Simulation summary

| crystal | space group | functional | result |
|---|---|---|---|
| BaCd2P2 | P-3m1 | r2SCAN | cell volume V (Z = 1) 128.9 Å³ |
| cubic Li8Te3O | #221 | PBEsol | conventional cell volume (Z = 1) 217.5 Å³ |
| monoclinic RhRu | #5 | r2SCAN | cell volume V (Z = 6) 163.7 Å³ |
| ScPt2Hg | P4/mmm | PET-OMAD-S (machine-learned potential) | cell volume V (Z = 1) 67.07 Å³; volume per atom 16.77 Å³ |